Simulation summary

Q: What does PBEsol give for Cs4Au3I13 [Im-3]?
A: The unit-cell volume (Z = 2) is 1699 Å³.

Task: estimate the revPBE0 result for indium silicide (In6Si5) [R-3c].
Answer: conventional cell volume (hexagonal axes) 1589 Å³ and number of formula units Z 6

Task: estimate the r2SCAN result for BaNi5Ge3 [Cmcm].
Answer: cell volume 558.4 Å³ and number of atoms in the cell 36

Task: estimate the r2SCAN+U result for barium cobalt rhodium oxide (Ba2CoRhO6) [Fm-3m].
Answer: volume of the unit cell (Z = 4) 520.0 Å³ and volume per atom 13.00 Å³

Q: What does TM give for Bi2RuAlO6 [R-3]?
A: The unit cell volume (hexagonal axes) is 348.6 Å³, the number of formula units Z is 3 and the volume per atom is 11.62 Å³.

Task: estimate the RPBE result for SnZnTe2 [R-3m].
Answer: unit cell volume (hexagonal axes) 348.7 Å³ and number of formula units Z 3

Q: What does MACE-MPA-0 (machine-learned potential) give for hafnium titanium oxide (Hf3TiO8) [P-43m]?
A: The cell volume is 130.6 Å³ and the number of formula units Z is 1.

Task: estimate the r2SCAN result for Zr10Pb3Bi5 intermetallic [P-62m].
Answer: unit cell volume 425.7 Å³ and number of atoms in the cell 18